Simulation summary

orthorhombic AlO$_{2}$H(100)/cubic indium phosphide (110) interface by r2SCAN+rVV10 with HSE06 band edges => VBO (AlO$_{2}$H − InP) -2.80 eV, CBO (AlO$_{2}$H − InP) 3.66 eV
P42/mnm GeO2(100) on F-43m LiZnN(110) by r2SCAN+rVV10 with HSE06 band edges => VBO (GeO$_{2}$ − LiZnN) -3.15 eV, CBO (GeO$_{2}$ − LiZnN) -1.30 eV
tetragonal MgAs$_{4}$(100)/tetragonal InGaSb$_{2}$(100) [zincblende (110)] interface by r2SCAN+rVV10 with HSE06 band edges => VBO (MgAs$_{4}$ − InGaSb$_{2}$) -0.573 eV, CBO (MgAs$_{4}$ − InGaSb$_{2}$) 0.717 eV
Fd-3m C(100) on P63/mmc AgAlO2(11-20) by r2SCAN+rVV10 with HSE06 band edges => VBO (C − AgAlO$_{2}$) 0.91 eV, CBO (C − AgAlO$_{2}$) 3.34 eV
orthorhombic AlInN$_{2}$(100) [wurtzite (11-20)]/cubic SiGe(110) interface by r2SCAN+rVV10 with HSE06 band edges => VBO (AlInN$_{2}$ − SiGe) -1.62 eV, CBO (AlInN$_{2}$ − SiGe) -0.116 eV
tetragonal barium triselenide (001)/orthorhombic GeAsSe(001) interface by r2SCAN+rVV10 with HSE06 band edges => VBO (BaSe$_{3}$ − GeAsSe) -0.46 eV, CBO (BaSe$_{3}$ − GeAsSe) -0.88 eV
P21/m HfS3(001) on Fm-3m RbH(110) by r2SCAN+rVV10 with HSE06 band edges => VBO (HfS$_{3}$ − RbH) -1.39 eV, CBO (HfS$_{3}$ − RbH) -3.35 eV
tetragonal neodymium oxytelluride (103)/tetragonal dysprosium oxytelluride (103) interface by r2SCAN+rVV10 with HSE06 band edges (remark: 4f levels left out) => VBO (Nd$_{2}$O$_{2}$Te − Dy$_{2}$O$_{2}$Te) -0.205 eV, CBO (Nd$_{2}$O$_{2}$Te − Dy$_{2}$O$_{2}$Te) 0.300 eV
C2/c BeP2(110) on R-3m Sr2NI(11-20) by r2SCAN+rVV10 with HSE06 band edges => VBO (BeP$_{2}$ − Sr$_{2}$NI) 0.73 eV, CBO (BeP$_{2}$ − Sr$_{2}$NI) -0.52 eV
cubic zinc sulfide (110)/tetragonal copper gallium diselenide (110) interface by r2SCAN+rVV10 with HSE06 band edges => VBO (ZnS − CuGaSe$_{2}$) -1.26 eV, CBO (ZnS − CuGaSe$_{2}$) 0.784 eV
rhombohedral yttrium iodide (0001)/hexagonal boron nitride (0001) interface by r2SCAN+rVV10 with HSE06 band edges => VBO (YI$_{3}$ − BN) 0.05 eV, CBO (YI$_{3}$ − BN) -2.09 eV
tetragonal Si$_{3}$Ge(112) [diamond structure (110)]/rhombohedral potassium lutetium sulfide (10-14) interface by r2SCAN+rVV10 with HSE06 band edges => VBO (Si$_{3}$Ge − KLuS$_{2}$) 1.56 eV, CBO (Si$_{3}$Ge − KLuS$_{2}$) -0.899 eV
rhombohedral KErS$_{2}$(0001)/orthorhombic silver thioarsenate (010) interface by r2SCAN+rVV10 with HSE06 band edges (remark: 4f levels left out) => VBO (KErS$_{2}$ − Ag$_{3}$AsS$_{4}$) 1.18 eV, CBO (KErS$_{2}$ − Ag$_{3}$AsS$_{4}$) 2.79 eV
tetragonal Bi$_{2}$OS$_{2}$(001)/tetragonal barium orthostannate (001) interface by r2SCAN+rVV10 with HSE06 band edges => VBO (Bi$_{2}$OS$_{2}$ − Ba$_{2}$SnO$_{4}$) 1.39 eV, CBO (Bi$_{2}$OS$_{2}$ − Ba$_{2}$SnO$_{4}$) -2.09 eV
monoclinic niobium pentoxide (100)/cubic strontium chloride (111) interface by r2SCAN+rVV10 with HSE06 band edges => VBO (Nb$_{2}$O$_{5}$ − SrCl$_{2}$) -0.62 eV, CBO (Nb$_{2}$O$_{5}$ − SrCl$_{2}$) -3.16 eV
cubic germanium telluride (111)/rhombohedral antimony triiodide (0001) interface by r2SCAN+rVV10 with HSE06 band edges => VBO (GeTe − SbI$_{3}$) 1.97 eV, CBO (GeTe − SbI$_{3}$) 0.06 eV